DFT results

Crystal, Symmetry, Theory, Remark, Formation energy [eV per atom]
Ca2ZnNSb, P2_1/m, optB88-vdW, doubtful: it includes the strain energy of another functional's geometry, -0.91
CsRb2Au3As2, R-3m, PET-OMAD-S+D3(BJ) (machine-learned potential), -, -0.42
Hf3Zr2Co2, C2/m, r²SCAN, doubtful: it includes the strain energy of another functional's geometry, -0.20
PtCu5Ti4, P3m1, MACE-MPA-0 (machine-learned potential), -, 0.02
Ni6Pd2Sn3Sb, Pmm2, r2SCAN+rVV10, doubtful: it includes the strain energy of another functional's geometry, -0.15
1T-IrTe2, -, vdW-DF3-opt2, -, -0.24
Fe4Cu5, I4/mmm, GGA-PBEsol, -, 0.14
Mn2ZnAs2, P-3m1, AM05, -, 0.10
FePtNi4, Cmmm, OFR2, doubtful: it includes the strain energy of another functional's geometry, -0.09
BiCo2O6, P-31m, r²SCAN, -, -1.10
YbBi2O4, P2_1/m, r2SCAN+rVV10, -, -1.94
Y6NbSe12, R-3, r²SCAN, -, -1.78
Co4Ga3Sn, R-3m, r²SCAN, -, -0.05
SrSbAsO6, P312, r²SCAN, -, -2.05
Sr2NiSbN, P4/mmm, r²SCAN, -, -0.79
InGaF4, C2/c, r²SCAN, -, -2.56
Y2InGa2N5, I4mm, WC, doubtful: it includes the strain energy of another functional's geometry, -0.71
Rb3Pr2PmO6, C2/m, r²SCAN, -, -2.77
Sn2GeSe2S, Cm, DFT-LDA, doubtful: it includes the strain energy of another functional's geometry, -0.38
Sc2TeO6, P321, HSE06+D3, -, -2.65
Ba4Zn3Si5, P-6m2, r²SCAN, -, -0.45
RbInICl, R3m, r2SCAN+rVV10, -, -1.30
Ba3SSe2, P-3m1, vdW-DF3-opt2, -, -2.18
Cu5Zn4Al, P4/mmm, GGA-PBEsol, -, -0.13